First-principles data

formula & symmetry & theory & remark & result \\
\hline
Mn2PtO6 & Pbcn & r2SCAN+U & - & magnetic moment 0.00 μB/formula unit \\
LiMgPtCu & F-43m & r²SCAN & - & total magnetic moment 0.00 μB/formula unit \\
HfFeNi4 & No. 160 & rVV10 & another spin order may be lower & total magnetic moment per formula unit 3.61 μB \\
Hf5Zn3 & No. 123 & r²SCAN & - & magnetic moment 0.00 μB per formula unit \\
NaLuTiO4 & No. 129 & HSE & - & net magnetic moment 0.00 μB/formula unit \\
Li16Mn7MoTe8O48 & No. 146 & HSE & - & net moment per formula unit 23.00 μB \\
MnSnF6 & No. 2 & HSE & not the ground state & magnetic moment 5.00 μB per formula unit \\
Pu2C3-type diyttrium tricarbide & - & r²SCAN & - & magnetic moment 0.00 μB per formula unit \\